Simulation summary

With DFT-HSE06, we obtain for V₂ZrTaN₄ (Pmm2, no. 25) a unit cell volume (Z = 1) of 79.74 Å³.

Calculations on Nb₇Ge (F4₁32, no. 210) with DFT-r2SCAN yield a unit cell volume of 1130 Å³ and a number of atoms in the cell of 64.

With DFT (LDA), we obtain for Cd5HgSe4Te2 (P3m1) a cell volume (Z = 1) of 355.1 Å³ and a volume per atom of 29.59 Å³.

With DFT-PBEsol, we obtain for Ru₂WTa (Pmmm, no. 47) a volume of the unit cell of 60.17 Å³, a number of atoms in the cell of 4 and a volume per atom of 15.04 Å³.

Calculations on Au₅Pd₂Ca₄ (P2/m, no. 10) with DFT-r2SCAN yield a cell volume (11 atoms) of 243.6 Å³.

Calculations on Nb₂GaLuO₈ (Cm, no. 8) with DFT-r2SCAN yield a unit cell volume of 327.5 Å³, a number of formula units Z of 2 and a volume per atom of 13.65 Å³.

With DFT-r2SCAN, we obtain for AuZr₂₆P₂₇ (Fm3̄m, no. 225) a cell volume (216 atoms) of 4013 Å³.

Calculations on Al₂Ac (P6/mmm, no. 191) with DFT-r2SCAN yield a unit-cell volume (3 atoms) of 84.30 Å³.

With r2SCAN+D3, we obtain for cubic Hf3N4 (I-43d) a unit cell volume (Z = 4) of 298.5 Å³.

With DFT (LDA), we obtain for CaHfIrAl (F-43m) a volume of the conventional unit cell of 273.5 Å³ and a number of formula units Z of 4.

With optPBE-vdW, we obtain for LaO (Fm3̄m, no. 225) a unit cell volume (Z = 4) of 138.6 Å³ and a volume per atom of 17.32 Å³.

With DFT-r2SCAN, we obtain for BaSi₄O₉ (P6̄c2, no. 188) a volume of the unit cell (Z = 2) of 344.6 Å³.